Calculated properties

crystal & symmetry & system & functional & calculated band gap [eV] \\
\hline
tetragonal CaKAs & P4/nmm & cell parameters taken from KCaP & DD-RSH-CAM & 2.61 \\